First-principles data

Crystal  Space group  Method  Result
Sc2RuPtGa4  Amm2  r2SCAN meta-GGA  field gradient Vzz (Ru) 1.61 ×10²¹ V/m²; quadrupole coupling size (Ru) 18.0 MHz; highest NQR line (Ru) 5.07 MHz
La5In  P-62m  r2SCAN meta-GGA  field gradient Vzz (In) -2.22 ×10²¹ V/m²; field gradient's asymmetry (In) 0.00; quadrupole coupling size (In) 41.5 MHz; highest NQR line (In) 6.92 MHz